Calculations on a missing Ge atom in TiGeTe6 (C2/m) (growth conditions most conducive to defect formation) with r²SCAN+rVV10 with HSE06 band edges (remark: further charges may be stable) yield a formation energy at the VBM for charge state -2 of 1.46 eV.